First-principles data

VCl2 (vanadium(II) chloride) in #58
functional: r2SCAN+rVV10
net moment: 0.00 μB/formula unit

Ba2PdAg in P21/m
functional: r2SCAN
net moment: 0.00 μB/formula unit

Al3 Co4 Mn1 in #47
functional: r2SCAN
remark: the magnetic order is undecided
net moment: 4.66 μB/formula unit

Ba2 Cl3 Te1 in #139
functional: r2SCAN+rVV10
net moment: 0.00 μB/formula unit

high-temperature hexagonal barium aluminate
functional: r2SCAN+rVV10
net moment: 0.00 μB/formula unit

Au4 Hg2 Tl1 in #166
functional: r2SCAN
net moment: 0.00 μB/formula unit

Ga1 Rh3 in #194
functional: PBE
net moment: 0.00 μB/formula unit

S8 Sc4 Tm3 in #166
functional: PBE
remark: 4f moments left out
net moment: 0.00 μB/formula unit

KPu(PO4)2 in C2/m
functional: r2SCAN
net moment: 3.0 μB/formula unit

Cd1 Hg1 Pd4 Te12 in #2
functional: r2SCAN+rVV10
net moment: 0.00 μB/formula unit

GeSbSe2I in C2/m
functional: optB86b-vdW
net moment: 0.00 μB/formula unit

Ca2 F4 Li1 Lu2 Na1 O8 Si2 in #4
functional: r2SCAN
net moment: 0.00 μB/formula unit

Ba1 Cr1 F6 Sr1 in #47
functional: HSE06
net moment: 0.00 μB/formula unit

Fe2 Mn1 Ni9 in #65
functional: PBE
remark: another spin order may be lower
net moment: 14.51 μB/formula unit

Hf1 O6 Ti2 in #60
functional: r2SCAN
net moment: 0.00 μB/formula unit

Co3 Mn3 O5 S1 in #157
functional: PBEsol
remark: not the ground state
net moment: 17.99 μB/formula unit

Fe2 Ge1 O4 in #227
functional: r2SCAN
remark: other calculations of this phase find no net moment
net moment: 8.01 μB/formula unit

Cu2 Ge1 S4 Sr1 in #23
functional: r2SCAN
net moment: 0.00 μB/formula unit

Ca5VO6 in C2/m
functional: AM05
remark: not the ground state
net moment: 3.0 μB/formula unit

ZnO (zinc oxide) in #216
functional: r2SCAN+rVV10
net moment: 0.00 μB/formula unit

Hf3 Ni5 in #63
functional: r2SCAN
net moment: 0.00 μB/formula unit

beta-HgS in F-43m
functional: HSEsol
net moment: 0.00 μB/formula unit

As4 Be1 Cd1 in #22
functional: r2SCANh
net moment: 0.00 μB/formula unit

Gd1 La15 O24 in #5
functional: r2SCAN
net moment: 7.00 μB/formula unit

TiTa6W in Pm-3
functional: r2SCAN+rVV10
net moment: 0.00 μB/formula unit

CoTaO3 in R-3
functional: SCAN+rVV10
remark: another spin order may be lower
net moment: 2.0 μB/formula unit

Al3 Fe1 Sc1 Zr1 in #160
functional: r2SCAN
net moment: 1.29 μB/formula unit

As2 La4 O1 in #139
functional: r2SCAN+rVV10
remark: the magnetic order is undecided
net moment: 1.1 μB/formula unit

NaSbO2 in C2/c
functional: r2SCAN
net moment: 0.00 μB/formula unit

GaSbO4 (gallium antimonate) in #113
functional: r2SCAN+rVV10
net moment: 0.00 μB/formula unit

Fe1 Ni1 in #187
functional: PBE
net moment: 3.14 μB/formula unit

Fe1 Mn2 Si1 in #216
functional: PBEsol+SOC
remark: doubtful
net moment: 2.03 μB/formula unit